DFT results

Mg2CdY3Cu3 (Amm2) by HSEsol => volume of the unit cell (18 atoms) 374.3 Å³
NaGe₂ (P3̄m1, trigonal) by DFT (PBEsol) => volume of the unit cell 69.61 Å³, number of formula units Z 1, volume per atom 23.20 Å³
KBiSc₂Se₆ (Cm, monoclinic) by HSE06+D3 => volume of the unit cell 515.0 Å³, number of formula units Z 2
NbMo₃S₇Se (P3m1, trigonal) by HSE06+D3(BJ) => volume of the unit cell 207.0 Å³, number of formula units Z 1